First-principles data

ZrAuGaSn (Pmmm, #47), neutral point defect Ga_Au, supercell of 32 atoms by optPBE-vdW → N(E) within ~0.4 eV of EF 0.439 states/eV per atom
L10 VIr, point defect Cd_Ir, sublattice concentration 1/16 by r2SCAN+SOC → N(E) within ~0.4 eV of EF 0.907 states/eV per atom
Ti5Co6Cu (C2/m, #12) by DFT-PBEsol → N(E) within ~0.4 eV of EF 0.920 states/eV per atom
IrSn2 (Fm-3m), V substituting for Sn, 1 in 16 by DFT-PBEsol → N(E) within ~0.4 eV of EF 0.434 states/eV per atom
Mg2Si (Pnma, #62), +1.6% uniaxial strain parallel to [001] by r2SCAN+rVV10 → N(E) within ~0.4 eV of EF 0.175 states/eV per atom
Sr2Co3O3S2 (Pbam, #55) by GAM (remark: not the ground state) → N(E) within ~0.4 eV of EF 0.693 states/eV per atom, spin polarization P close to the Fermi level -73.58 %, highest spin moment of any atom 2.270 μB
Ir3Rh (P4/mmm, #123) by DFT-HSE06 → N(E) within ~0.4 eV of EF 0.760 states/eV per atom
Zr2Ti2CrN5 (R3m) by DFT-r2SCAN → N(E) within ~0.4 eV of EF 0.332 states/eV per atom, spin polarization P close to the Fermi level -7.28 %, highest spin moment of any atom 2.418 μB
AgIn4SbSe8 (R3m, #160) by r2SCAN+SOC → N(E) within ~0.4 eV of EF 0.135 states/eV per atom
Sc2Co2Si (P-1, #2) by DFT-HSE06 → N(E) within ~0.4 eV of EF 0.560 states/eV per atom
Si6C5Sn (P3m1, #156) by GFN1-xTB (tight binding) → N(E) within ~0.4 eV of EF 0.268 states/eV per atom
Hf3Zr4CN6 (P1), neutral Hf vacancy (site 1 of 3), 28-atom cell by DFT-HSE06 → N(E) within ~0.4 eV of EF 0.207 states/eV per atom
Zr2MoWSe8 (Pm), 2 + 2 superlattice by GFN1-xTB (tight binding) (remark: doubtful: it relaxed to a cell whose proportions differ from the given one's by over 8%) → N(E) within ~0.4 eV of EF 0.650 states/eV per atom
LaYCu2 (Fm-3m), Co substituting for Cu, 1 in 16 by DFT-HSE06 → N(E) within ~0.4 eV of EF 0.646 states/eV per atom
AlB2-type TiB2 (P6/mmm), Pt substituting for Ti, 1 in 8 by OFR2 → N(E) within ~0.4 eV of EF 0.198 states/eV per atom
CrVO4-type PVO4 (Cmcm), neutral V vacancy, 36-atom cell by DFT-PBEsol (remark: not the ground state) → N(E) within ~0.4 eV of EF 0.371 states/eV per atom, spin polarization P close to the Fermi level 99.75 %, total spin moment ms of the cell 7 μB, highest spin moment of any atom 1.359 μB